Computed values

* tetragonal Ca<sub>2</sub>Au<sub>3</sub>InAl<sub>4</sub> in No. 115: DFT-r2SCAN energy above the ground-state hull 45 meV per atom, atomisation energy per atom 3.73 eV atom⁻¹, density of states at the Fermi level 0.41 per eV per atom, unrenormalized Sommerfeld coefficient γ<sub>0</sub> 9.7 mJ/(mol K²), mass density 7.16 g cm⁻³, heat of formation with spin-orbit effects included -0.632 eV atom⁻¹
* Sr2CuO3 in Immm: PBEsol+DMFT γ 2.712 mJ/(mol K²)
* tetragonal Sr<sub>2</sub>ZrPt<sub>4</sub>Ga<sub>3</sub> in No. 115: DFT-r2SCAN energy above the ground-state hull 46 meV per atom, atomisation energy per atom 4.99 eV atom⁻¹, density of states at the Fermi level 0.67 per eV per atom, unrenormalized Sommerfeld coefficient γ<sub>0</sub> 15.8 mJ/(mol K²), mass density 10.2 g cm⁻³, heat of formation with spin-orbit effects included -0.923 eV atom⁻¹
* wesselsite (strontium copper tetrasilicate) (SrCuSi4O10): DFT-r2SCAN heat capacity at constant volume (50 K) 46 J/(mol K), heat capacity at constant volume (100 K) 107 J/(mol K), heat capacity at constant volume (200 K) 200 J/(mol K), heat capacity at constant volume (298 K) 259 J/(mol K), heat capacity at constant volume (600 K) 344 J/(mol K), heat capacity at constant volume (1000 K) 376 J/(mol K)
* monoclinic double perovskite Sr<sub>2</sub>CaMoO<sub>6</sub>: DFT-r2SCAN vibrational entropy at 50 K 17 J/(mol K), vibrational entropy at 100 K 62 J/(mol K), vibrational entropy at 200 K 153 J/(mol K), vibrational entropy at 298 K 226 J/(mol K), vibrational entropy at 600 K 381 J/(mol K), vibrational entropy at 1000 K 503 J/(mol K)
* tetragonal Sr<sub>2</sub>Rh<sub>3</sub>IrGa<sub>4</sub> in No. 115: DFT-r2SCAN energy above the ground-state hull 45 meV per atom, atomisation energy per atom 4.54 eV atom⁻¹, density of states at the Fermi level 0.38 per eV per atom, unrenormalized Sommerfeld coefficient γ<sub>0</sub> 9.0 mJ/(mol K²), mass density 8.34 g cm⁻³, heat of formation with spin-orbit effects included -0.692 eV atom⁻¹
* Y2PtGa in P21/m: DFT-r2SCAN energy above the ground-state hull 28 meV per atom, atomisation energy per atom 5.22 eV atom⁻¹, density of states at the Fermi level 0.70 per eV per atom, unrenormalized Sommerfeld coefficient γ<sub>0</sub> 6.64 mJ/(mol K²), mass density 8.01 g cm⁻³, heat of formation with spin-orbit effects included -1.024 eV atom⁻¹
* Fe4PtNi in P6/mmm, -2% biaxial strain in the (0001) plane: PBEsol+DMFT γ 129.72 mJ/(mol K²)